Computed values

LaPtGa2Ge (I4mm) / DFT (r2SCAN) / conventional cell volume 201.4 Å³ / number of atoms in the cell 10
MgZnO2 (P-6m2, hexagonal) / DFT (LDA) / conventional cell volume 43.27 Å³ / number of atoms in the cell 4
Sn2Pb2S3Se (Pmmm, orthorhombic) / MS-PBEl / unit-cell volume (8 atoms) 212.3 Å³
CaCu5-type ThIr5 / DFT (r2SCAN) / volume of the conventional unit cell (6 atoms) 105.7 Å³
SbTaC2 (P3m1) / DFT-PBE / volume of the unit cell (Z = 2) 137.6 Å³
Ag2ZnPbSe4 (I-4, tetragonal) / SevenNet-0 (machine-learned potential) / unit cell volume (Z = 2) 450.1 Å³
HfSn3O8 (Pmmm, orthorhombic) / MACE-MPA-0 (machine-learned potential) / cell volume V (Z = 1) 151.4 Å³
NbRh3 (Pm-3m) / PET-OMat-S (machine-learned potential) / cell volume (Z = 1) 59.25 Å³
Zn2Ga2S2Se3 (P-3m1, trigonal) / HSE06+D3(BJ) / conventional cell volume (9 atoms) 184.0 Å³
BaBi2O4 (R-3m, rhombohedral) / r2SCAN+D3(BJ) / cell volume (hexagonal axes) 426.6 Å³ / number of atoms in the cell 21
GeRu2O5 (Pmn2_1, orthorhombic) / DFT (r2SCAN) / unit cell volume 817.6 Å³ / number of formula units Z 10
SiO2 (Pna2_1, orthorhombic) / DFT (r2SCAN) / conventional cell volume (12 atoms) 176.2 Å³
Sc2HfSe6 (P-31m, trigonal) / r2SCAN+rVV10 / unit cell volume (Z = 1) 221.3 Å³
Zn3In2Te6 (R3, rhombohedral) / hybrid DFT (HSE06) / unit cell volume (hexagonal axes) 1071 Å³ / number of atoms in the cell 33
InAs / CHGNet 0.3.0 (machine-learned potential) / cell volume V 236.8 Å³ / number of atoms in the cell 8
BaSrCoNiO5 (Pmmm) / DFT-PBE / cell volume (9 atoms) 117.6 Å³
Rb3AsSe4 (Pnma, orthorhombic) / hybrid DFT (HSE06) / volume of the conventional unit cell (Z = 4) 1160 Å³
TlGaNpBr6 (P4_2nm, tetragonal) / r2SCAN+U / unit-cell volume 711.5 Å³ / number of formula units Z 2
LiCuSb (F-43m, cubic) / DFT (r2SCAN) / unit cell volume 217.2 Å³ / number of atoms in the cell 12
Gd2AuGa6Si4 (R-3m, rhombohedral) / PBE+U / unit cell volume (hexagonal axes) 801.5 Å³ / number of formula units Z 3
TaMoCo6 (P4/mmm, tetragonal) / DFT (LDA) (remark: doubtful) / unit cell volume (8 atoms) 88.38 Å³ / volume per atom 11.05 Å³
InSnI3 (R-3, rhombohedral) / DFT (r2SCAN) / unit cell volume (hexagonal axes, Z = 6) 1359 Å³ / volume per atom 45.31 Å³
AsS2 (P63/mmc) / r2SCAN+D3(BJ) (remark: doubtful: it relaxed to a cell whose proportions differ from the given one's by over 8%) / unit cell volume 115.2 Å³ / number of atoms in the cell 6 / volume per atom 19.20 Å³
Pb2ZnS3 (Immm, orthorhombic) / DFT (r2SCAN) / unit-cell volume (12 atoms) 277.7 Å³
Ni / MEAM (force field) / volume of the unit cell (4 atoms) 43.67 Å³ / volume per atom 10.92 Å³
Ti3Co3Si2Ge (P-6, hexagonal) / DFT (LDA) / unit-cell volume 112.7 Å³ / number of formula units Z 1
BiB31N32 (Imm2) / HSE06+D3 / unit cell volume 1183 Å³ / number of atoms in the cell 128
YTiWIr2 (I-4m2, tetragonal) / PET-OMat-S (machine-learned potential) / volume of the conventional unit cell (10 atoms) 195.5 Å³
alpha-cristobalite GeO2 / DFT (r2SCAN) / volume of the unit cell (Z = 4) 175.6 Å³
Sr2MgZn (Fm-3m, cubic) / DFT (r2SCAN) / conventional cell volume 529.1 Å³ / number of formula units Z 4
Sc2HfTaN4 (P4/mmm, tetragonal) / DFT (r2SCAN) / volume of the conventional unit cell 88.64 Å³ / number of formula units Z 1
KMn4GeAs2 (P4/mmm, tetragonal) / DFT (r2SCAN) / conventional cell volume 169.7 Å³ / number of atoms in the cell 8 / volume per atom 21.21 Å³